Computed values

Crystal, Space group, Case, Theory, Remark, Result, experiment
MgGa2O4, R3m, -, DFT-r2SCAN, -, Fröhlich α (electrons) 1.27; Eb (electron polaron) 103 meV; m*_pol (electron) 0.36 mₑ; hole Fröhlich parameter αh 3.95; Eb (hole polaron) 335 meV, -
LaYAlGe, "Amm2, #38", -, DFT-r2SCAN, -, average net Bader charge per La atom 1.15 e; average net Bader charge per Y atom 1.53 e; average net Bader charge per Al atom -0.43 e; average net Bader charge per Ge atom -2.25 e, -
Li3Y6Al2In, Immm, -, DFT-r2SCAN, -, volume per atom 24.9 Å³ per atom, -
Y5Au4In, P4/mmm, -, DFT-r2SCAN, -, "ħω_p (intraband, unscreened) 4.52 eV; minimum unscreened plasma energy over polarizations 4.01 eV; ħω of the lowest plasmon 11.08 eV; negative of the ratio of the real to the imaginary part of the permittivity at 633 nm 0.24; fraction of incident sunlight absorbed by an opaque specimen 42 %; luminous transmittance of a 10 nm thick film 39 %", -
LaAu10Bi, Pmmm, -, DFT-r2SCAN, -, 5d orbital population per La atom (occupied states) 1.9; mean energy of the filled lanthanum 5d states measured from the Fermi level -3.48 eV; 4f orbital population per La atom (occupied states) 0.2; mean energy of the filled lanthanum 4f states measured from the Fermi level -2.51 eV; 5d orbital population per Au atom (occupied states) 9.7; mean energy of the filled gold 5d states measured from the Fermi level -4.48 eV, -
NSe2O, "P-1, #2", -, rVV10, -, lowest q = 0 optical phonon frequency ν_opt (minus sign if imaginary) 39.79 cm-1, -
Cs2MnSnTe4, "Fddd, #70", -, r2SCAN+rVV10, -, 5p orbital population per Cs atom (occupied states) 6.0; band center ε_5p − E_VBM of occupied Cs states -8.48 eV; 3d orbital population per Mn atom (occupied states) 5.4; band center ε_3d − E_VBM of occupied Mn states -2.83 eV; 5s orbital population per Sn atom (occupied states) 1.4; band center ε_5s − E_VBM of occupied Sn states -7.81 eV, -
tetragonal InGaP2(112) [zincblende (110)] on a cubic AlAs(110) substrate, -, -, DFT-HSE06, not checked against measurements, hole barrier from the film into the substrate 0.16 eV; electron barrier from the substrate into the film -0.03 eV, -
RaAg2GeSe4, "I222, #23", -, r2SCAN+rVV10, -, c-axis electron effective mass 0.39 mₑ; electron effective mass along a 0.40 mₑ; conduction-band effective mass along b 0.49 mₑ, -
Y2MgSn2, "P4/mbm, #127", -, DFT-r2SCAN, -, NN Sn–Sn separation 2.84 Å; distance between the nearest magnesium and tin atoms 3.00 Å; distance between the nearest yttrium and tin atoms 3.08 Å, -
Li2IrSi3, "P6_3/mmc, #194", -, DFT-r2SCAN, -, 11 component of the elastic stiffness tensor in Voigt notation 206 GPa; 12 component of the elastic stiffness tensor in Voigt notation 70.5 GPa; 13 component of the elastic stiffness tensor in Voigt notation 63.8 GPa; 33 component of the elastic stiffness tensor in Voigt notation 318 GPa; 44 component of the elastic stiffness tensor in Voigt notation 74.8 GPa, -
KY(TeO3)2, "Pnma, #62", r2SCAN-optimized structure, B3LYP, -, theoretical electronic band gap 4.66 eV, -
RaEuCl4, "P4/mmm, #123", -, r2SCAN+rVV10, -, μ_0M_s 0.44 T, -
Ba2CaCuSb2F14, "C2/c, #15", -, DFT-r2SCAN, -, valence band effective density of states Nv at 300 K 4.3e+20 cm^-3; E(VB) − E(VB−1) in the spin channel of the valence-band maximum 0.00 eV; energy distance to the opposite-spin VBM 0.01 eV, -
TlCu2IBr2, P21/m, -, r2SCAN+rVV10, -, B/G 2.25; longitudinal sound velocity 2.31 km s⁻¹; shear wave velocity 1.22 km s⁻¹; average sound velocity 1.36 km s⁻¹; Debye temperature θD 136 K; glass limit of κ_lat 0.29 W/m·K, -
SrSi7N10, "Pc, #7", electrons, HSE06 with spin–orbit coupling, -, thermopower at 600 K for a doping level of 1e+18 cm⁻³ -488 μV K⁻¹; thermopower at 600 K for a doping level of 1e+19 cm⁻³ -292 μV K⁻¹; thermopower at 600 K for a doping level of 1e+20 cm⁻³ -121 μV K⁻¹; thermopower at 600 K for a doping level of 1e+21 cm⁻³ -49 μV K⁻¹, -
spinel trinickel tetraselenide, -, -, DFT-r2SCAN, -, E_form -0.37 eV per atom, -
HgZnSeS, "Cc, #9", uniaxial [010] strain of +1.2%, DFT-PBEsol, -, theoretical electronic band gap 0.19 eV, -
HgAsP, "R3m, #160", -, DFT-HSE06, -, theoretical electronic band gap 0.87 eV, -
TaPt5, "Cmmm, #65", -, DFT-r2SCAN, -, E_form -0.57 eV per atom, -
K2NaRhF6, "Fm-3m, #225", -, DFT-r2SCAN, -, ΔE_hull 0.0 meV atom⁻¹; E_coh 4.00 eV per atom; density 3.66 g cm⁻³, "density 3.57 g/cm³ (elpasolite, powder)"
La on Ga2AsSb(001), -, -, DFT-r2SCAN, -, interface energy -4.08 J m-2, -
KNiPO4, R-3, -, r2SCAN+U, -, ⟨μ_spin(Ni)⟩ including induced moments 2 μ_B, -
Sr2TiGaN, P4/mmm, -, DFT-r2SCAN, -, direction-averaged ρλ 33.67 10⁻¹⁶ Ω m²; ab-plane ρ × λ 53.85 10⁻¹⁶ Ω m²; c-axis resistivity scaling figure of merit (ρ0λ) 19.24 10⁻¹⁶ Ω m², -